DFT results

r2SCAN run on Ga4NbO8 [C2/m] finished: V/N = 11 Å3/atom